First-principles data

* monoclinic Cr3Te2S2 (space group C2/m): DFT (r2SCAN) Cr 3d partial density of states at the Fermi level per eV per Cr atom 0.42, Te 5s partial density of states at the Fermi level per eV per Te atom 0.048, Te 5p partial density of states at the Fermi level per eV per Te atom 0.18, S 3p partial density of states at the Fermi level per eV per S atom 0.18